First-principles data

Q: What does DFT-r2SCAN give for Cl_i migration in θ-aluminum(III) oxide (q=-1) (remark: this method missed its lab check)?
A: The diffusion barrier along [0 1 0] is 0.46 eV.

Task: estimate the CCSD(T) embedded in RPA+ result for In migration by the vacancy mechanism in MgO (rock-salt, on Mg's site, paired with a vacancy of Mg, charge -1) (remark: this method missed its lab check).
Answer: migration barrier in all three dimensions 2.38 eV

Task: estimate the DFT-HSE06 result for N_i migration in InP (indium monophosphide) (q=0, unpaired electrons: 1) (remark: In r2SCAN, at the highest saddle, a mostly filled level lies 0.20 eV above the host's conduction edge, so with that method's gap the defect may not hold this charge there).
Answer: migration barrier in all three dimensions 1.44 eV

Q: What does DFT-HSE06 give for Zr_i migration in zinc-blende ZnS (q=+2)?
A: The energy barrier for three-dimensional migration is 0.81 eV.

Q: What does DFT-r2SCAN give for Li migration by the interstitial mechanism in GaN [P63mc] (wurtzite, charge +1)?
A: The migration energy barrier along the [0 0 1] direction is 1.18 eV and the migration barrier ΔE_m in all three dimensions (upper limit) is 1.36 eV.

Task: estimate the RPA+ on r²SCAN's orbitals result for O migration by the vacancy mechanism in Y2O3 (bixbyite, charge +2) (remark: not checked against measurements).
Answer: migration barrier for a nearest-neighbor hop of 2.92 Å 1.02 eV

Task: estimate the RPA+ on HSE06's orbitals result for migration of the Zn vacancy in ZnO (zinc monoxide) (q=-2) (remark: not checked against measurements).
Answer: migration barrier for a nearest-neighbor hop of 3.21 Å 1.09 eV

Task: estimate the DFT-r2SCAN result for migration of the N_C–Vac_C pair in 4H-carborundum (q=+2, unpaired electrons: 1).
Answer: energy barrier for migration within the (0 0 1) plane 4.36 eV, maximum E_saddle among steps that move the dopant 4.11 eV and migration barrier ΔE_m in all three dimensions (upper limit) 4.85 eV